First-principles data

Formula, Symmetry, Case, Theory, Result
Ti2Zn2InGa, P-6m2, -, r2SCAN, energy of formation -0.26 eV/atom
ScGaN2, Cm, -, HSE06, computed band gap 3.01 eV
AgAlGeS4, I-4, electrons, r²SCAN + spin-orbit coupling, Seebeck coefficient at 300 K (doping 1e+18 per cm³) -670 μV/K; Seebeck coefficient at 300 K (doping 1e+19 per cm³) -472 μV/K; Seebeck coefficient at 300 K (doping 1e+20 per cm³) -277 μV/K; Seebeck coefficient at 300 K (doping 1e+21 per cm³) -108 μV/K
TiMoNi, I4mm, -, AM05, energy of formation -0.13 eV/atom
Ti2MnFe, Fm-3m, -, r2SCAN, colour CIELAB (L*) 74; colour CIELAB (a*) -1; colour CIELAB (b*) 4; colour CIELAB (C*) 4
SrSO3, P21/m, -, r2SCAN, electron Frohlich coupling 4.21; electron polaron binding 199 meV; electron polaron mass 3.0 m_e; hole Frohlich coupling 6.52; mean longitudinal polar phonon 45 meV
Ga2V2S5, P-3m1, -, r2SCAN, density 3.77 g/cm³; energy above competing phases 29 meV/atom; cohesive energy 4.34 eV/atom
NiAuIn, Imma, -0.8% uniaxial strain along [010], PBEsol+DMFT, largest lasting moment of a d shell in the paramagnet 0.082 μB; largest instantaneous moment of a d shell 0.980 μB; mass enhancement of the quasiparticles 1.305
KMgPO4, P21, (001) surface, r2SCAN, surface ionization energy 5.90 eV
Mn2Rh3Ge, P-3m1, -, r2SCAN, elastic constant (C11) 332 GPa; elastic constant (C12) 136 GPa; elastic constant (C13) 120 GPa; elastic constant (C33) 343 GPa; elastic constant (C44) 89.4 GPa; elastic constant (C14) -13.6 GPa
Cs3SbS4, Pnma, -, r²SCAN+rVV10, hole mass (along a) 7.2 m_e; hole mass (along b) 10 m_e; hole mass (along c) 27 m_e
CeU2S5, Pna21, -, r2SCAN, net moment 0.75 μB/atom